Simulation summary

[GW (G₀W₀@r2SCAN)] Cd2TeSe [P-4m2]: theoretical min. direct gap = 1.59 eV, spectral weight of the quasiparticle peak at the VBM = 0.76, spectral weight of the quasiparticle peak at the CBM = 0.79, theoretical E_gap with SO coupling = 1.38 eV, theoretical lowest direct energy gap with spin–orbit effects = 1.38 eV
[HSE06] Sr6P3N [R-3]: theoretical min. direct gap = 1.74 eV, theoretical E_gap with SO coupling = 1.54 eV
[HSE06] Cs1 O8 Pu2 [P1, no. 1]: theoretical min. direct gap = 2.35 eV
[HSE06] Cd4Se3S [Pmn21]: theoretical min. direct gap = 1.68 eV, theoretical E_gap with SO coupling = 1.58 eV